Computed values

Within HSE06, In5GaSb6 (C222) is found to have a calculated smallest direct gap of 0.304 eV.